r2SCAN+U shifted to the HSE06 gap gives Ba2VO3F [Pmmn] a refractive index at 589 nm (along a) of 1.99, a refractive index at 589 nm (along b) of 1.94 and a refractive index at 589 nm (along c) of 1.99.

r2SCAN+U+rVV10 predicts that LiTl3Co2Cl8 (lithium thallium cobalt chloride) [P-3m1] has an electron density of states mass of 3.8 m_e, an effective density of conduction states at 300 K of 1.8e+20 per cm³, a distance to the next conduction band of its spin of 0.02 eV, a hole mass of 9.8 m_e, a hole density of states mass of 11 m_e and an effective density of valence states at 300 K of 9e+20 per cm³.